r²SCAN gives Pb2YNbO6 (space group C2/m) a volume of the conventional unit cell of 287.8 Å³ and a number of formula units Z of 2.
PET-OMAD-S+D3(BJ) (machine-learned potential) predicts that Bi<sub>2</sub>Sb<sub>2</sub>TeSe<sub>5</sub> (space group Pm) has a volume of the conventional unit cell of 265.4 Å³, a number of formula units Z of 1 and a volume per atom of 26.54 Å³.
HSE06 gives Ca<sub>4</sub>TeO<sub>3</sub> (space group Pm-3m) a volume of the conventional unit cell (Z = 1) of 157.9 Å³ and a volume per atom of 19.73 Å³.
r2SCAN+rVV10 predicts that K<sub>3</sub>RuBr<sub>6</sub> (space group P2<sub>1</sub>/c) has a volume of the conventional unit cell of 626.4 Å³ and a number of atoms in the cell of 20.
SevenNet-0 (machine-learned potential) predicts that Ti2NbCuAl4 (space group Pmmm) has a volume of the conventional unit cell of 125.9 Å³ and a number of formula units Z of 1.
MACE-MPA-0 (machine-learned potential) predicts that Co<sub>5</sub>PbGe (space group P4/mmm) has a volume of the conventional unit cell (Z = 1) of 96.55 Å³.
r2SCAN+rVV10 gives Au<sub>4</sub>CuGa (space group Cmmm) a volume of the conventional unit cell (Z = 2) of 190.2 Å³ and a volume per atom of 15.85 Å³.
PBEsol gives BaPt3ZnAl4 (space group Cmcm) a volume of the conventional unit cell of 679.3 Å³ and a number of formula units Z of 4.
SevenNet-0 (machine-learned potential) predicts that Ca3PbF8 (space group Pm-3m) has a volume of the conventional unit cell (Z = 1) of 178.3 Å³.
HSEsol predicts that Hf<sub>3</sub>C (space group Immm) has a volume of the conventional unit cell of 144.0 Å³ and a number of formula units Z of 2.
PBE predicts that SrPtBi (space group Pnma) has a volume of the conventional unit cell (Z = 4) of 320.2 Å³.
PBE gives Mg<sub>2</sub>H<sub>4</sub>MoWO<sub>10</sub> (space group P1) a volume of the conventional unit cell of 221.5 Å³ and a number of formula units Z of 1.
r²SCAN predicts that Ti2MoAu (space group P4/mmm) has a volume of the conventional unit cell of 64.95 Å³ and a number of formula units Z of 1.
rev-vdW-DF2 gives BaSr<sub>3</sub>H<sub>4</sub>As<sub>4</sub> (space group Imm2) a volume of the conventional unit cell (24 atoms) of 595.2 Å³ and a volume per atom of 24.80 Å³.
r²SCAN gives SrAuO<sub>2</sub> (space group R-3m) a volume of the conventional unit cell (hexagonal axes, Z = 3) of 238.6 Å³.
PBE gives Rb<sub>2</sub>CdICl<sub>3</sub> (space group Immm) a volume of the conventional unit cell (Z = 2) of 539.6 Å³.